Calculated properties

* Mg8SiGe3O16 [Pm]: rigid-ion Morse (force field) volume of the unit cell 308.6 Å³, number of atoms in the cell 28